Within DFT-r2SCAN, V6Ni7 [R-3m] is found to have a mean net atomic charge of V from Bader analysis of 0.78 e and a mean net atomic charge of Ni from Bader analysis of -0.67 e.
Within r²SCAN+rVV10, Cs4CaCd3Cl12 [Im-3m] is found to have a mean net atomic charge of Cs from Bader analysis of 0.88 e, a mean net atomic charge of Ca from Bader analysis of 1.58 e, a mean net atomic charge of Cd from Bader analysis of 1.24 e and a mean net atomic charge of Cl from Bader analysis of -0.74 e.
Within DFT-r2SCAN, MgPd8 [I4/mmm] is found to have a mean net atomic charge of Mg from Bader analysis of 1.62 e and a mean net atomic charge of Pd from Bader analysis of -0.20 e.
NiSbP [P213] was studied in DFT-r2SCAN, where its mean net atomic charge of Ni from Bader analysis equals -0.04 e, its mean net atomic charge of Sb from Bader analysis equals 0.52 e and its mean net atomic charge of P from Bader analysis equals -0.47 e.